First-principles data

At the the study of adsorption in HSE06 (starting from r2SCAN+rVV10's structures) level, the BiSb$_{3}$Se$_{6}$ (20$\bar{1}$) surface in No. 11 (slab: large) shows an energy of adsorption of CO from the Heyd–Scuseria–Ernzerhof (HSE06) functional of -0.02 eV.